DFT-LDA gives PbGe2Br6 (space group C2/m) (remark: doubtful: it relaxed to a cell whose proportions differ from the given one's by over 8%) a volume per atom of 35.5 Å³/atom.

DFT (r2SCAN) gives Sc2ZrPt9 (space group P4/mmm) an absolute value of eQV_zz/h at the zirconium nucleus of 1.50 MHz and a highest nuclear quadrupole resonance frequency of zirconium of 0.449 MHz.

DFT (r2SCAN) predicts that PtSe2 (space group Pnma) has a nearest-neighbour Pt–Se distance of 2.51 Å.

r2SCAN+rVV10 gives La3Se2S (space group Immm) a bulk resistivity times mean free path along the axis where the product is largest of 16.8 ×10⁻¹⁶ Ω m².

DFT (PBEsol) gives K2PtCl6-type Rb2WCl6 a lowest ω_opt(Γ) (< 0 if imaginary) of 54.33 cm⁻¹.

r2SCAN+U gives NiScF5 (space group C2/c) a second-order elastic constant C44 of 40.2 GPa, a second-order elastic constant C55 of 73.6 GPa, a second-order elastic constant C66 of 25.4 GPa, a second-order elastic constant C15 of 72.4 GPa, a second-order elastic constant C25 of -27.2 GPa and a second-order elastic constant C35 of -16.7 GPa.

r2SCAN+rVV10 predicts that amorphous Hf79Al21 oxynitride with 7% N (remark: a learned potential made the glass) has an average Z*(Al) of 3.02 e, an average Z*(Hf) of 4.90 e, an average Z*(N) of -2.96 e and an average Z*(O) of -2.42 e.

DFT (r2SCAN) predicts that the (100) surface of Y(SeO3)F (space group P21/m) (F-terminated, with Se beneath) has an out-of-plane displacement of outer fluorine atoms (positive away from the slab centre) of -0.08 Å.

DFT (r2SCAN) predicts that Ag2UW2O10 (space group Pnma) has an E above hull of 0.0 meV/atom, a cohesive energy of 5.86 eV/atom, a ρ of 8.06 g/cm^3 and a spin-orbit-corrected formation energy per atom of -2.160 eV/atom.

hybrid DFT (HSE06) predicts that the (100) surface of Ba2CuN2 (space group I4/mmm) (4.0 Å film) has a workfunction of 1.64 eV.

DFT-LDA gives CuPt-ordered InGaAs2 (space group R3m) (remark: doubtful: it includes the strain energy of another functional's geometry) a ΔE relative to Cmmm of -401.5 meV/atom.

DFT (r2SCAN) gives a neutral boron vacancy (V_B) in MgNi3B2 (space group P6422) (B-rich) a formation energy before geometry optimization of 1.97 eV and a total magnetic moment change ΔM of 0.0 μ_B.

DFT (r2SCAN) gives Sc3AgC (space group R-3c) a magnetization of 0.077 T and a spin polarization P at the Fermi energy of 0.0 %.

r2SCAN+rVV10 predicts that Cs2La2HfS6 (space group C2/m) has a Cs 5p orbital occupancy per atom of 6.0, a Cs 5p-band center vs. VBM (occupied states) of -7.63 eV, a La 5d orbital occupancy per atom of 1.7, a La 4f orbital occupancy per atom of 0.2, a La 4f-band center vs. VBM (occupied states) of -0.71 eV and a Hf 5d orbital occupancy per atom of 2.5.

DFT-LDA predicts that the (100) surface of ZnSeF (space group C2) (17.0 Å film) has an E_vac − E_CBM of 4.75 eV.

DFT-LDA gives CuZr2N (space group R-3m) a density of states N(E) averaged over approximately EF ± 0.2 eV of 0.388 states/eV per atom and a mean magnitude of the group velocity on the Fermi surface of 3.901 10⁵ m/s.